Calculated properties

With DFT (r2SCAN), we obtain for intermetallic HfPd4Al3 (R-3m) (remark: metallic, and in good metals electrons carry most of the heat) a B/G of 4.53, a speed of sound (longitudinal) of 4.83 km/s, a transverse sound velocity of 1.99 km/s, an average speed of sound of 2.26 km/s, a Debye characteristic temperature of 271 K and a minimum lattice contribution to the thermal conductivity of 0.80 W m⁻¹ K⁻¹. With DFT (r2SCAN), we obtain for La2Ir3PdGe4 (lanthanum iridium palladium germanide) (P-4m2) a 4d orbital population per Pd atom (occupied states) of 9.2, a palladium 4d band centre (filled states only, Fermi level at zero) of -3.70 eV, a 4s orbital population per Ge atom (occupied states) of 1.4, a germanium 4s band centre (filled states only, Fermi level at zero) of -9.21 eV, a 4p orbital population per Ge atom (occupied states) of 2.8 and a germanium 4p band centre (filled states only, Fermi level at zero) of -3.71 eV. Calculations on CuPd5Te8 (copper palladium telluride) (F-43m) with r²SCAN+rVV10 yield a bulk modulus B of 81 GPa. With r²SCAN on a learned potential's paths, we obtain for v_O migration in monoclinic aluminium niobate (C2/m) (ion charge: -2, path: the easiest that leads in all three directions) an energy barrier for 3D migration of 1.77 eV. Calculations on CsRb4H5 (cesium rubidium hydride) (Immm) with r²SCAN+rVV10 yield a m*h,b of 1.1 mₑ, a mh* (∥ a) of 1.1 mₑ and a hole effective mass along the c axis of 1.2 mₑ. With DFT (r2SCAN), we obtain for Zr3InN (P4/mbm) a ρλ product along the least favorable axis of 30.6 ×10⁻¹⁶ Ω m². With r²SCAN+rVV10, we obtain for C14H4Cl2N2O6 (P21/c) an energy above the hull (EAH) of 497 meV per atom, a cohesive energy Ec of 5.35 eV atom⁻¹ and a crystal density of 1.90 g/cm^3. Calculations on HfFeCoSi (hafnium iron cobalt silicide) (P4222) with PET-OMat-S (machine-learned potential) yield a lowest zone-center optical phonon frequency (negative if imaginary) of 71.71 1/cm.